Ruddlesden-Popper Sr2ZrO4 [I4/mmm] | GGA-PBE | unit cell volume: 220.6 Å³ | number of atoms in the cell: 14 | volume per atom: 15.76 Å³
Hf6PtSn [R-3] | PET-MAD-S 1.6 (machine-learned potential) | unit cell volume (hexagonal axes, Z = 3): 490.2 Å³
ordered Sn₀.₂₅Ge₀.₇₅Se [C2/m] | r²SCAN | unit cell volume (16 atoms): 377.0 Å³ | volume per atom: 23.56 Å³
HfNb₂VO₈ [P2/m] | GGA-PBEsol | unit cell volume (12 atoms): 137.6 Å³
ScLaBiAlO₆ [R3] | SevenNet-l3i5 (machine-learned potential) | unit cell volume (hexagonal axes): 375.2 Å³ | number of atoms in the cell: 30
W₂Te₃ [Cm] | r²SCAN+rVV10 | unit cell volume: 4010 Å³ | number of formula units Z: 32
Cs₂K₂CdAsP [R3m] | PET-OMAD-S (machine-learned potential) | unit cell volume (hexagonal axes, Z = 3): 851.5 Å³
ZrTe₂ [R-3m] | LDA | unit cell volume (hexagonal axes): 261.6 Å³ | number of atoms in the cell: 9
CaF2 [Pnma] | MACE-MPA-0 (machine-learned potential) | unit cell volume: 155.5 Å³ | number of formula units Z: 4
Mg₂Cu [Pnma] | LDA | unit cell volume (Z = 4): 199.1 Å³
SrCaMgS₃ [C2/c] | PET-OMat-S (machine-learned potential) | unit cell volume: 553.9 Å³ | number of atoms in the cell: 24
MgCd₂S₃ [Immm] | MACE-MPA-0 (machine-learned potential) | unit cell volume: 239.0 Å³ | number of formula units Z: 2
NiRhF₄ [C2/m] | r²SCAN+U | unit cell volume: 147.6 Å³ | number of atoms in the cell: 12
AlBP₂ [P3m1] | PBE+D3 | unit cell volume: 190.6 Å³ | number of formula units Z: 3 | volume per atom: 15.88 Å³
L12 TiIr₃ | GGA-PBEsol | unit cell volume: 56.32 Å³ | number of formula units Z: 1
Cs₂CuTaSe₄ [C2] | r²SCAN+rVV10 | unit cell volume: 526.1 Å³ | number of atoms in the cell: 16
TiAuCu₂ [P4/mmm] | GGA-PBEsol | unit cell volume: 56.59 Å³ | number of atoms in the cell: 4
ScSn₂TaO₆ [Amm2] | r²SCAN | unit cell volume (Z = 2): 278.1 Å³
VTi₂NbSi₈ [Amm2] | PET-OMAD-S (machine-learned potential) | unit cell volume: 331.5 Å³ | number of atoms in the cell: 24
Cs₂CuAuI₆ [I4/mmm] | MACE-MPA-0 (machine-learned potential) | unit cell volume: 866.4 Å³ | number of formula units Z: 2 | volume per atom: 43.32 Å³
TlCr₂CoO₆ [C2/m] | PBE+U | unit cell volume (Z = 2): 246.4 Å³ | volume per atom: 12.32 Å³
Nb3Ir [Pm-3n] | LDA | unit cell volume: 130.2 Å³ | number of formula units Z: 2 | volume per atom: 16.27 Å³
CeFeGe₂ [Cmcm] | HSE | unit cell volume: 282.1 Å³ | number of atoms in the cell: 16
K2Na3Ag3Se4 [Cm] | MACE-MPA-0 (machine-learned potential) | unit cell volume: 699.4 Å³ | number of formula units Z: 2 | volume per atom: 29.14 Å³
CdPdPtGe₂ [I-4m2] | r²SCAN+SOC | unit cell volume (10 atoms): 183.7 Å³
Ba₂YFe₃O₈ [P4/mmm] | r²SCAN | unit cell volume (Z = 1): 180.6 Å³
C₂₆H₁₆Se₂ [P2₁/c] | rVV10 | unit cell volume: 910.7 Å³ | number of formula units Z: 2
In₃ScN₄ [P3m1] | LDA | unit cell volume: 119.7 Å³ | number of formula units Z: 1
CuBe₄Al [P6₃mc] | r²SCAN | unit cell volume: 113.8 Å³ | number of atoms in the cell: 12 | volume per atom: 9.480 Å³
GaAl₂N₃ [P-3m1] | PET-OMAD-S (machine-learned potential) | unit cell volume: 52.01 Å³ | number of formula units Z: 1
Al₄AsPS₃ [P-6m2] | GGA-PBE | unit cell volume: 177.3 Å³ | number of atoms in the cell: 9
V₆O₁₃ [C2/m] | HSE | unit cell volume: 432.1 Å³ | number of formula units Z: 2